Simulation summary

- Ta4O (space group C2/m): DFT-PBEsol net moment per formula unit 0.00 μB
- BaCrCoP2 (space group I-4m2): DFT (r2SCAN) net moment per formula unit 1.09 μB
- CoAu3Ni3 (space group Imm2): HISS (remark: another spin order may be lower) net moment per formula unit 4.81 μB
- FrCl8 (space group C2/m): r²SCAN+rVV10 net moment per formula unit 0.00 μB
- Co5Al3 (space group Im-3m): hybrid DFT (HSE06) (remark: another spin order may be lower) net moment per formula unit 7.42 μB
- RuCoNi (space group I4mm): DFT-PBE (remark: another spin order may be lower) net moment per formula unit 1.51 μB
- Ca2CdO3 (space group Fddd): DFT (r2SCAN) net moment per formula unit 0.00 μB
- La2H3O (space group Pn-3m): r²SCAN+rVV10 net moment per formula unit 0.00 μB